Simulation summary

HfCoNiSi2 in I-4m2, tetragonal; r2SCAN; total magnetic moment: 0.00 μB per formula unit
WPd in Pmma, orthorhombic; PBEsol; magnetic moment: 0.00 μB per formula unit
CrPt6Cu in Fm-3m, cubic; LDA (remark: other calculations of this phase find no net moment); net moment m per formula unit: 1.99 μB
Tl12Ru12O41 in Imm2, orthorhombic; r2SCAN (remark: the magnetic order is undecided); magnetic moment: 3.84 μB/formula unit